{"formula": "InSiI5", "sg": "C2/c", "xc": "r²SCAN+rVV10", "cell volume [Å³]": 2347, "number of formula units Z": 8}
{"formula": "Pd5CdSe", "sg": "P4/mmm", "xc": "PET-MAD-S 1.6 (machine-learned potential)", "cell volume [Å³]": 114.7, "number of formula units Z": 1, "volume per atom [Å³]": 16.39}
{"formula": "Nb2CoPd3", "sg": "C2", "xc": "PET-OMat-S (machine-learned potential)", "cell volume (Z = 2) [Å³]": 184.7, "volume per atom [Å³]": 15.39}
{"formula": "CsCl-type TlBr", "xc": "PBE", "cell volume (2 atoms) [Å³]": 66.54, "volume per atom [Å³]": 33.27}
{"formula": "Zr3Si3P8", "sg": "P-6", "xc": "PET-OMAD-S (machine-learned potential)", "cell volume (Z = 1) [Å³]": 261.8}
{"formula": "Ga2PSb", "sg": "P-4m2", "xc": "PET-OMat-S (machine-learned potential)", "cell volume [Å³]": 101.0, "number of formula units Z": 1, "volume per atom [Å³]": 25.24}
{"formula": "WB6", "sg": "R-3c", "xc": "r2SCAN", "cell volume (hexagonal axes, Z = 24) [Å³]": 1332}
{"formula": "Zr2TiNbN4", "sg": "P3m1", "xc": "vdW-DF3-opt2", "cell volume [Å³]": 88.00, "number of formula units Z": 1}
{"formula": "Ni3AuSb8", "sg": "R-3", "xc": "r2SCAN", "cell volume (hexagonal axes, 36 atoms) [Å³]": 778.0}
{"formula": "wurtzite BAs", "sg": "P63mc", "xc": "LAK", "cell volume [Å³]": 56.28, "number of formula units Z": 2}
{"formula": "RbPd2S2", "sg": "I4/mmm", "xc": "r2SCAN", "cell volume [Å³]": 223.5, "number of atoms in the cell": 10}
{"formula": "YbZnSi", "sg": "P63/mmc", "xc": "r2SCAN", "cell volume [Å³]": 116.6, "number of formula units Z": 2}
{"formula": "Cs5MnO4", "sg": "P-1", "xc": "r2SCAN", "cell volume [Å³]": 537.0, "number of atoms in the cell": 20, "volume per atom [Å³]": 26.85}
{"formula": "CdCrRh4Ga2", "sg": "P4/mmm", "xc": "HISS", "cell volume [Å³]": 112.7, "number of formula units Z": 1}
{"formula": "Tl2SnF6", "sg": "P-3m1", "xc": "r²SCAN+rVV10", "cell volume [Å³]": 146.4, "number of formula units Z": 1}
{"formula": "RbLiWO4", "sg": "P63", "xc": "TM", "cell volume [Å³]": 248.1, "number of formula units Z": 2}
{"formula": "Y5CuPb3", "sg": "P63/mcm", "xc": "r2SCAN", "cell volume (Z = 2) [Å³]": 487.4, "volume per atom [Å³]": 27.08}
{"formula": "HfCrC", "sg": "P3m1", "xc": "PBEsol", "cell volume (3 atoms) [Å³]": 37.62, "volume per atom [Å³]": 12.54}
{"formula": "KBO2", "sg": "R-3c", "xc": "optB86b-vdW", "cell volume (hexagonal axes) [Å³]": 1011, "number of formula units Z": 18}
{"formula": "monoclinic NiP2", "xc": "r²SCAN+rVV10", "cell volume (12 atoms) [Å³]": 174.1}
{"formula": "Ag2B", "sg": "P63/mmc", "xc": "r2SCAN", "cell volume [Å³]": 85.29, "number of formula units Z": 2}
{"formula": "B2NP", "sg": "P-3m1", "xc": "rev-vdW-DF2", "cell volume [Å³]": 31.31, "number of formula units Z": 1}
{"formula": "NbP", "sg": "I41md", "xc": "PBE", "cell volume [Å³]": 127.9, "number of atoms in the cell": 8}
{"formula": "NbIrCuPt", "sg": "Pmmm", "xc": "HSE03", "cell volume (4 atoms) [Å³]": 58.39, "volume per atom [Å³]": 14.60}
{"formula": "Na2InGaTe4", "sg": "I-42m", "xc": "r²SCAN+rVV10", "cell volume [Å³]": 473.9, "number of formula units Z": 2}
{"formula": "LaGe", "sg": "Pnma", "xc": "r2SCAN", "cell volume [Å³]": 215.5, "number of formula units Z": 4, "volume per atom [Å³]": 26.94}
{"formula": "La2Cu2ZnCd", "sg": "P-3m1", "xc": "PBEsol", "cell volume [Å³]": 258.3, "number of atoms in the cell": 12, "volume per atom [Å³]": 21.52}
{"formula": "B6N5P", "sg": "R32", "xc": "rev-vdW-DF2", "cell volume (hexagonal axes, 36 atoms) [Å³]": 359.1}
{"formula": "ErNiRh2B", "sg": "P4/mmm", "xc": "r2SCAN", "cell volume (5 atoms) [Å³]": 68.15, "volume per atom [Å³]": 13.63}
{"formula": "YPaC3", "sg": "P4/nmm", "xc": "r2SCAN", "cell volume [Å³]": 152.2, "number of formula units Z": 2}
{"formula": "TiRh2Zn", "sg": "Pmmm", "xc": "PBEsol", "cell volume [Å³]": 54.92, "number of formula units Z": 1, "volume per atom [Å³]": 13.73}
{"formula": "AlB2N3", "sg": "P-62m", "xc": "r²SCAN+D4", "cell volume [Å³]": 71.22, "number of atoms in the cell": 6}